| Compound | Symmetry | Method | Result |
|---|---|---|---|
| Ba2SrPbO | P4/mmm | MACE-MPA-0 (machine-learned potential) | volume of the unit cell (Z = 1) 160.7 Å³; volume per atom 32.15 Å³ |
| SnSrS3 | R-3c | PBEsol | unit-cell volume (hexagonal axes) 709.6 Å³; number of atoms in the cell 30 |
| SnCu4 | R-3m | PET-OMat-S (machine-learned potential) | unit-cell volume (hexagonal axes, Z = 3) 224.6 Å³ |
| NaBaP3O9 | P-1 | r2SCAN+rVV10 | volume of the conventional unit cell (28 atoms) 383.9 Å³ |
| NiRh4Si2 | R-3m | vdW-DF3-opt1 | unit-cell volume (hexagonal axes) 279.4 Å³; number of atoms in the cell 21 |
| MgLiRbO2 | C2/m | PBEsol | conventional cell volume 275.7 Å³; number of atoms in the cell 20 |
| AlCuO2 | Cmcm | PBEsol | cell volume V (16 atoms) 158.8 Å³ |
| NbY | Pm-3m | PBEsol | volume of the conventional unit cell 44.76 Å³; number of formula units Z 1; volume per atom 22.38 Å³ |